Calculated properties

Formula & Symmetry & System & Theory & Remark & Result \\
\hline
RhIrPt14 intermetallic & Amm2 & - & r2SCAN meta-GGA & - & site-projected magnetic moment of Rh 0.90 μB; site-projected magnetic moment of Ir 0.57 μB \\
Sr2Ag5Ga3 intermetallic & P-4m2 & - & r2SCAN meta-GGA & - & absorption cross section per unit volume of a small sphere in water from 400 to 700 nm 23 μm²/μm³; absorption cross section per unit volume of a small sphere in water from 700 to 1350 nm 5.1 μm²/μm³ \\
ScWN3 & P21/m & - & r2SCAN meta-GGA & - & elastic stiffness constant C11 276 GPa; elastic stiffness constant C12 71.9 GPa; elastic stiffness constant C13 29.7 GPa; elastic stiffness constant C22 257 GPa; elastic stiffness constant C23 64.8 GPa; elastic stiffness constant C33 167 GPa \\
Mn2Al intermetallic & Cmcm & - & r2SCAN meta-GGA & - & plasma energy ħω_p 4.42 eV; rms Fermi velocity ⟨v_F²⟩^(1/2) 3.94 ×10⁵ m/s; product of resistivity and mean free path 11.5 ×10⁻¹⁶ Ω m²; lowest plasma frequency ωp 3.60 eV; highest plasma frequency ωp in any direction 4.78 eV; figure of merit ρλ along the optimal transport axis 10.6 ×10⁻¹⁶ Ω m² \\
wurtzite gallium nitride & - & pair made of lithium at the gallium position and lithium at the gallium position & HSE06 hybrid DFT & the host may rearrange around Li_Ga–Li_Ga(-1) & pairing energy for Li_{Ga}′ + Li_{Ga}^× → (Li_{Ga}-Li_{Ga})′ (> 0 is attractive) 1.09 eV \\
Ca5Ag4Ga intermetallic & P4/mmm & - & r2SCAN meta-GGA & - & reflectivity (450 nm) 50 %; reflectivity (550 nm) 58 %; reflectivity (633 nm) 67 %; reflectivity (650 nm) 68 % \\
NiAuO2 (nickel gold oxide) & R-3m & - & r2SCAN+U & - & heat of formation -0.76 eV per atom \\
Y3AlC3 (yttrium aluminum carbide) & Pmma & - & r2SCAN meta-GGA & - & plasma energy ħω_p 3.3 eV; ⟨v_F²⟩^(1/2) 0.50 ×10⁶ m/s; total DOS at the Fermi level (both spins) 0.30 per eV per atom; electron-phonon interaction constant λel-ph 0.34; transport EPC parameter 0.38; median phonon energy weighted by α_tr²F(ω)/ω 23 meV \\
BiScNpO6 (bismuth scandium neptunium oxide) & P-31c & - & r2SCAN meta-GGA & - & heat of formation -2.76 eV per atom \\
Zr2SeS3 & C2/m & interstitial Zr & r2SCAN+rVV10 with HSE06 band edges & further charges may be stable & charge-state transition level (+/0) referenced to the VBM 1.33 eV; charge-state transition level (+/0) under the CBM 0.01 eV \\
Ta4Ir5 & Immm & - & r2SCAN meta-GGA & - & heat of formation -0.65 eV per atom \\
Br3RhTe6 & R-3c & - & r2SCAN+rVV10 & - & electric field gradient Vzz at Rh -1.22 ×10²¹ V/m²; asymmetry parameter η of the Rh EFG tensor 0.00; electric field gradient Vzz at Te 53.2 ×10²¹ V/m²; asymmetry parameter η of the Te EFG tensor 0.62; electric field gradient Vzz at Br -21.4 ×10²¹ V/m²; asymmetry parameter η of the Br EFG tensor 0.23 \\
Fd-3m La2Hf2O7(110) on Fm-3m Rh(110) & - & - & r2SCAN+rVV10 & an idealized interface; this method failed its lab check & inverse interface capacitance (electronic and ionic response) 2.9 m²/F; interface contribution to EOT (relaxed ions) 1.0 Å \\
CoIS & C2/m & - & r2SCAN+rVV10 & - & E_above_hull 113 meV per atom; E_coh 3.45 eV per atom; crystallographic density Dx 5.54 g cm⁻³; ΔEf with SOC -0.272 eV per atom \\
BrCl5Ru & C2/c & - & r2SCAN+rVV10 & - & average net Bader charge per Ru atom 1.38 e; average net Bader charge per Br atom 0.21 e; average net Bader charge per Cl atom -0.32 e \\
BaMo4O16P2 & I-42m & iron at the molybdenum position, growth conditions most conducive to defect formation & r2SCAN with HSE06 band edges & further charges may be stable & formation energy (charge 0, Fermi level at VBM) 2.54 eV; formation energy (charge -1, Fermi level at VBM) 3.74 eV \\